AsSeCl [No. 156]
functional: r2SCAN+D4
cell volume V: 72.28 Å³
number of atoms in the cell: 3

PdHg6Ag12Ge5S24 [No. 1]
functional: r2SCANh
volume of the unit cell: 1101 Å³
number of atoms in the cell: 48

PtSnO6C [No. 31]
functional: r2SCAN+rVV10
unit cell volume (72 atoms): 854.6 Å³

BaPbPCl [R3m]
functional: TM
unit cell volume (hexagonal axes): 378.6 Å³
number of atoms in the cell: 12

ZrTaTe4 [No. 10]
functional: PBE+D3(BJ)
unit cell volume: 160.0 Å³
number of formula units Z: 1
volume per atom: 26.67 Å³

Pt4SSe3Te4 [P3m1]
functional: PBE+D3(BJ)
cell volume V: 256.3 Å³
number of atoms in the cell: 12

AgTeSe [No. 164]
functional: r2SCAN+rVV10
cell volume (Z = 2): 140.9 Å³

YRbI3 [No. 176]
functional: r2SCAN+rVV10
cell volume (Z = 2): 411.5 Å³

CaNi7Pt56 [Fm-3m]
functional: r²SCAN
unit cell volume: 3843 Å³
number of atoms in the cell: 256

Co3ZrMgCaNaSi3 [No. 129]
functional: r2SCAN+rVV10
unit cell volume (Z = 2): 357.8 Å³
volume per atom: 17.89 Å³

Sr2HfZrO6 [C2/m]
functional: PBEsol
unit cell volume: 272.2 Å³
number of atoms in the cell: 20

RbOs2O6 [Fd-3m]
functional: PBE
unit cell volume: 1063 Å³
number of atoms in the cell: 72
volume per atom: 14.77 Å³

SnCaNaBrCl4 [No. 8]
functional: r2SCAN+rVV10
conventional cell volume: 473.8 Å³
number of formula units Z: 2

CoMo2P2 [No. 62]
functional: r²SCAN
unit-cell volume: 267.0 Å³
number of atoms in the cell: 20
volume per atom: 13.35 Å³

MgSc2 [No. 63]
functional: r2SCAN+D3(BJ)
unit-cell volume (12 atoms): 280.0 Å³

PtNiRa2O6 [No. 164]
functional: r2SCAN+U
volume of the conventional unit cell: 150.6 Å³
number of atoms in the cell: 10

BiSrNa [No. 216]
functional: r2SCAN+rVV10
unit cell volume: 459.4 Å³
number of formula units Z: 4
volume per atom: 38.28 Å³

HgS2O7 [No. 14]
functional: HSE06+D3
unit cell volume: 541.2 Å³
number of atoms in the cell: 40
volume per atom: 13.53 Å³

La6As2PSb3 [C2/m]
functional: r²SCAN
cell volume: 770.9 Å³
number of formula units Z: 2

LiP5 [No. 33]
functional: HSE06+D3
volume of the conventional unit cell (24 atoms): 422.2 Å³

GaSbP6 [No. 160]
functional: PET-OMAD-S (machine-learned potential)
cell volume (hexagonal axes, Z = 3): 452.2 Å³

Cu2HfP2 [No. 164]
functional: r²SCAN
unit cell volume (Z = 1): 75.95 Å³
volume per atom: 15.19 Å³

Al7Ga3Co2Zr2 [No. 35]
functional: r²SCAN
volume of the conventional unit cell: 443.2 Å³
number of formula units Z: 2

GaInN2 [Pmc21]
functional: PBE
unit cell volume: 110.3 Å³
number of formula units Z: 2
volume per atom: 13.79 Å³